## CuNb2Sb3 (P-4m2)
WC results
volume of the unit cell (Z = 1): 116.1 Å³
volume per atom: 19.34 Å³

## V4AlMo3 (Fmmm)
r2SCAN+rVV10 results
volume of the unit cell: 455.2 Å³
number of atoms in the cell: 32

## Ga2Na2OSe3 (C2)
r²SCAN results
volume of the unit cell: 356.6 Å³
number of atoms in the cell: 16
volume per atom: 22.29 Å³

## LiNbO2 (P63/mmc)
HSE results
volume of the unit cell (8 atoms): 75.36 Å³

## Sc5GeSe5 (C2/m)
r²SCAN results
volume of the unit cell (22 atoms): 486.2 Å³

## ZnPtC4N4 (P4_2/mcm)
r²SCAN results
volume of the unit cell (20 atoms): 385.6 Å³

## Na2PO3F (P2_12_12_1)
r²SCAN results
volume of the unit cell (56 atoms): 702.2 Å³

## InGa5P3Bi3 (P3m1)
r²SCAN results
volume of the unit cell: 320.1 Å³
number of formula units Z: 1

## ZnSiAs2 (R3m)
PET-MAD-S 1.6 (machine-learned potential) results
volume of the unit cell (hexagonal axes, 12 atoms): 261.7 Å³

## LaMg4Zn2 (P42/mnm)
r²SCAN results
volume of the unit cell (14 atoms): 315.0 Å³

## TiSeS (Imma)
GGA-PBEsol results
volume of the unit cell (Z = 8): 474.9 Å³

## PdNaAs (Cmcm)
r²SCAN results
volume of the unit cell: 232.2 Å³
number of formula units Z: 4

## YP8I3 (P-1)
r2SCAN+rVV10 results
volume of the unit cell (Z = 4): 1389 Å³
volume per atom: 28.94 Å³

## MgY2S2F4 (I4mm)
r²SCAN results
volume of the unit cell (Z = 2): 314.1 Å³

## ordered Cd0.5Zn0.5SiAs2 (I-4)
r2SCAN+rVV10 results
volume of the unit cell: 359.2 Å³
number of atoms in the cell: 16
volume per atom: 22.45 Å³

## Al5Rh6Ti (Cmmm)
GGA-PBEsol results
volume of the unit cell: 321.0 Å³
number of formula units Z: 2

## Bi2Te (P-3m1)
LDA results
volume of the unit cell (Z = 3): 298.7 Å³

## MoCuI4 (Pmc2_1)
r2SCAN+rVV10 results
volume of the unit cell (12 atoms): 388.9 Å³
volume per atom: 32.41 Å³

## MoWTa (Amm2)
r²SCAN results
volume of the unit cell (12 atoms): 197.4 Å³

## GaTl3Cl5 (P321)
GGA-PBE results
volume of the unit cell: 592.0 Å³
number of atoms in the cell: 18

## HfZrSnS3Se3 (Cm)
PET-OMAD-S+D3(BJ) (machine-learned potential) results
volume of the unit cell (Z = 2): 395.6 Å³

## PoI2Br6 (C2/c)
r2SCAN+rVV10 results
volume of the unit cell (Z = 4): 1374 Å³

## VBi25O40 (C2)
r²SCAN results
volume of the unit cell (Z = 2): 2185 Å³

## NaAgPdH4 (I-4m2)
r²SCAN results
volume of the unit cell: 158.9 Å³
number of atoms in the cell: 14
volume per atom: 11.35 Å³

## Cd4SSe3 (Pmm2)
MACE-MPA-0 (machine-learned potential) results
volume of the unit cell: 233.7 Å³
number of formula units Z: 1
volume per atom: 29.21 Å³

## Mn2LuSi2 (I4/mmm)
GGA-PBE results
volume of the unit cell (10 atoms): 151.8 Å³

## ZrHfSe4 (Cmmm)
PET-OMat-S (machine-learned potential) results
volume of the unit cell: 320.4 Å³
number of formula units Z: 2
volume per atom: 26.70 Å³

## La3Pd4 (R-3)
r²SCAN results
volume of the unit cell (hexagonal axes): 987.4 Å³
number of atoms in the cell: 42
volume per atom: 23.51 Å³

## Nb5SiSb2 (I4/mcm)
r2SCAN+rVV10 results
volume of the unit cell (32 atoms): 571.5 Å³

## Al4GeSiAs4 (P3m1)
HSE results
volume of the unit cell: 679.5 Å³
number of formula units Z: 3

## Al3Mo3NbTa2Ti3 (Cmm2)
GGA-PBEsol results
volume of the unit cell (24 atoms): 385.1 Å³

## ErSiO (R-3m)
r2SCAN+rVV10 results
volume of the unit cell (hexagonal axes): 297.7 Å³
number of formula units Z: 6